Calculated properties

We ran r²SCAN+SOC on InNaRb2I2Cl2 in P2/m, monoclinic (remark: doubtful: the cell and its end members may not have kept one structure) and found that its ΔE_mix vs. P2/m Rb2NaInI4 and P2/m Rb2NaInCl4 is 40.78 meV per atom.